optB86b-vdW gives AuCaLi (Cm) a density of states within about 0.4 eV of the Fermi level of 0.483 states/eV per atom.
PBEsol gives CdPb2Sb4Zn (I-4) a volume of 34.0 Å³ per atom.